{"formula": "Mg2BrCl3", "sg": "C2/m, No. 12", "xc": "PBE+D3(BJ)", "unit-cell volume [Å³]": 561.3, "number of atoms in the cell": 24}
{"formula": "intermetallic LaCoAl6", "sg": "P4/mmm, No. 123", "xc": "HSE03", "unit cell volume [Å³]": 147.8, "number of formula units Z": 1, "volume per atom [Å³]": 18.47}